DFT results

[DFT (r2SCAN)] Ba₂AlTeO₆ (#166): E_hull = 102 meV per atom, cohesion energy = 5.20 eV atom⁻¹, density ρ = 6.13 g/cm3, heat of formation with spin-orbit effects included = -2.498 eV atom⁻¹
[r2SCAN+U+rVV10] CrNp₂Cl₈ (#12): E_hull = 58 meV per atom, density ρ = 4.77 g/cm3, heat of formation with spin-orbit effects included = -2.047 eV atom⁻¹
[DFT (r2SCAN)] KReF5 (C2/c): E_hull = 45 meV per atom, cohesion energy = 4.38 eV atom⁻¹, density ρ = 4.05 g/cm3, heat of formation with spin-orbit effects included = -2.544 eV atom⁻¹
[DFT (r2SCAN)] thenardite-type Ag₂SO₄: E_hull = 0.0 meV per atom, cohesion energy = 3.85 eV atom⁻¹, density ρ = 5.41 g/cm3; vs expt.: density = 5450 kg/m³ (302 K)
[r2SCAN+rVV10] Rb₂LiLaBr₆ (#14): E_hull = 43 meV per atom, cohesion energy = 3.70 eV atom⁻¹, density ρ = 3.94 g/cm3; vs expt.: Rb2LiLaBr6 (phase not stated): density = 3.9 g/cm³ (Ce-doped)
[r2SCAN+rVV10] CsCdSnCl₅ (#15): E_hull = 93 meV per atom, cohesion energy = 3.05 eV atom⁻¹, density ρ = 3.35 g/cm3, heat of formation with spin-orbit effects included = -1.526 eV atom⁻¹
[r2SCAN+rVV10] GaOBr (Pca21): E_hull = 5 meV per atom, cohesion energy = 4.05 eV atom⁻¹, density ρ = 4.35 g/cm3
[DFT (r2SCAN)] SrLaScO₄ (#36): E_hull = 33 meV per atom, cohesion energy = 6.57 eV atom⁻¹, density ρ = 5.40 g/cm3
[r2SCAN+rVV10] K4CePr3S8 (R-3m): E_hull = 0.0 meV per atom, density ρ = 3.62 g/cm3, total magnetic moment without the Pr 4f contribution = 1 μB per formula unit
[DFT (r2SCAN)] KGdTe2O8 (Cmcm): E_hull = 0.0 meV per atom, cohesion energy = 4.51 eV atom⁻¹, density ρ = 5.97 g/cm3, heat of formation with spin-orbit effects included = -1.824 eV atom⁻¹
[r2SCAN+rVV10] RbIn4I5 (I4/m): E_hull = 57 meV per atom, cohesion energy = 2.57 eV atom⁻¹, density ρ = 4.62 g/cm3, heat of formation with spin-orbit effects included = -0.686 eV atom⁻¹
[DFT (r2SCAN)] LaVO₂(IO₃)₄·H₂O (#4): E_hull = 11 meV per atom, cohesion energy = 3.79 eV atom⁻¹, density ρ = 4.81 g/cm3, heat of formation with spin-orbit effects included = -1.131 eV atom⁻¹
[r2SCAN+rVV10] NdTbCl₃ (#12) (remark: 4f levels left out): E_hull = 2 meV per atom, density ρ = 5.04 g/cm3
[DFT (r2SCAN)] NiS₂ (#58): E_hull = 8 meV per atom, cohesion energy = 3.94 eV atom⁻¹, density ρ = 4.35 g/cm3; vs expt.: NiS2 (vaesite, Pa-3): density = 4.45 g/cm³ (calculated from X-ray cell)
[DFT (r2SCAN)] Ho₃Ga₂ (#140): E_hull = 0.0 meV per atom, density ρ = 8.64 g/cm3
[r2SCAN+rVV10] C11H7ClFN3O (Cc): E_hull = 317 meV per atom, cohesion energy = 5.19 eV atom⁻¹, density ρ = 1.66 g/cm3
[r2SCAN+U+rVV10] TlMnPuCl₆ (#163): E_hull = 62 meV per atom, density ρ = 4.37 g/cm3, heat of formation with spin-orbit effects included = -1.808 eV atom⁻¹
[r2SCAN+rVV10] CdGaAlSe3S (P1): E_hull = 18 meV per atom, cohesion energy = 3.63 eV atom⁻¹, density ρ = 4.58 g/cm3
[DFT (r2SCAN)] Li₃UN₃ (#221): E_hull = 0.0 meV per atom, cohesion energy = 4.67 eV atom⁻¹, density ρ = 6.03 g/cm3, heat of formation with spin-orbit effects included = -1.185 eV atom⁻¹
[r2SCAN+rVV10] In₂Se₅ (#87): E_hull = 43 meV per atom, cohesion energy = 3.12 eV atom⁻¹, density ρ = 5.49 g/cm3
[r2SCAN+rVV10] Cs2RuO3 (P-62c): E_hull = 25 meV per atom, cohesion energy = 4.23 eV atom⁻¹, density ρ = 4.31 g/cm3
[r2SCAN+U] Ba2CuCr2F14 (C2/c): E_hull = 46 meV per atom, density ρ = 4.34 g/cm3
[DFT (r2SCAN)] AgScSe₂ (#19): E_hull = 18 meV per atom, cohesion energy = 4.25 eV atom⁻¹, density ρ = 5.78 g/cm3; vs expt.: density = 5.33 g/cm³ (orthorhombic, AgErSe2 type, X-ray density)
[r2SCAN+U] Rb₃Y₃PuO₈ (#166): E_hull = 33 meV per atom, density ρ = 5.38 g/cm3
[r2SCAN+rVV10] C₆H₂₀Cl₄N₄ (#12): E_hull = 119 meV per atom, cohesion energy = 3.87 eV atom⁻¹, density ρ = 1.57 g/cm3
[r2SCAN+rVV10] Cs₇Fe₄S₈ (#9): E_hull = 4 meV per atom, cohesion energy = 3.77 eV atom⁻¹, density ρ = 3.97 g/cm3
[DFT (r2SCAN)] NiTeS (#31): E_hull = 112 meV per atom, cohesion energy = 3.52 eV atom⁻¹, density ρ = 6.21 g/cm3, heat of formation with spin-orbit effects included = -0.224 eV atom⁻¹
[DFT (r2SCAN)] Rb₂PtF₄ (#123): E_hull = 44 meV per atom, cohesion energy = 3.84 eV atom⁻¹, density ρ = 5.01 g/cm3, heat of formation with spin-orbit effects included = -2.313 eV atom⁻¹
[r2SCAN+rVV10] Y6OsBr10 (P-1): E_hull = 3 meV per atom, cohesion energy = 4.68 eV atom⁻¹, density ρ = 4.80 g/cm3, heat of formation with spin-orbit effects included = -1.772 eV atom⁻¹
[r2SCAN+rVV10] C12H16Br2MnN8 (C2/c): E_hull = 218 meV per atom, cohesion energy = 4.59 eV atom⁻¹, density ρ = 1.96 g/cm3
[r2SCAN+U] LiAc₂WO₆ (#14): E_hull = 0.0 meV per atom, density ρ = 9.32 g/cm3
[r2SCAN+rVV10] Rb₃Y₂PuSe₆ (#12): E_hull = 0.0 meV per atom, cohesion energy = 4.56 eV atom⁻¹, density ρ = 5.19 g/cm3, heat of formation with spin-orbit effects included = -1.961 eV atom⁻¹